Simulation summary

## ScAuGe (Pnma)
DFT (r2SCAN) results
volume-normalised absorption cross-section of a small spherical particle in water over 400–700 nm: 11 μm²/μm³
volume-normalised absorption cross-section of a small spherical particle in water over 700–1350 nm: 2.9 μm²/μm³

## TaNb12Sn3 (Pmmm)
DFT (r2SCAN) results
volume-normalised absorption cross-section of a small spherical particle in water over 400–700 nm: 12 μm²/μm³
volume-normalised absorption cross-section of a small spherical particle in water over 700–1350 nm: 3.7 μm²/μm³

## tetragonal Pd12GaSb3 (P4/mmm)
DFT (r2SCAN) results
volume-normalised absorption cross-section of a small spherical particle in water over 400–700 nm: 13 μm²/μm³
volume-normalised absorption cross-section of a small spherical particle in water over 700–1350 nm: 3.1 μm²/μm³

## tetragonal La3Ag2Al (P4/mmm)
DFT (r2SCAN) results
volume-normalised absorption cross-section of a small spherical particle in water over 400–700 nm: 21 μm²/μm³
volume-normalised absorption cross-section of a small spherical particle in water over 700–1350 nm: 4.9 μm²/μm³

## tetragonal Zr4NiP (P4/mcc)
DFT (r2SCAN) results
volume-normalised absorption cross-section of a small spherical particle in water over 400–700 nm: 15 μm²/μm³
volume-normalised absorption cross-section of a small spherical particle in water over 700–1350 nm: 4.8 μm²/μm³

## tetragonal NdOs4B4 (P42/n)
DFT (r2SCAN) results
volume-normalised absorption cross-section of a small spherical particle in water over 400–700 nm: 8.7 μm²/μm³
volume-normalised absorption cross-section of a small spherical particle in water over 700–1350 nm: 3.4 μm²/μm³

## Th4Sb3N4 (Amm2)
DFT (r2SCAN) results
volume-normalised absorption cross-section of a small spherical particle in water over 400–700 nm: 8.5 μm²/μm³
volume-normalised absorption cross-section of a small spherical particle in water over 700–1350 nm: 8.9 μm²/μm³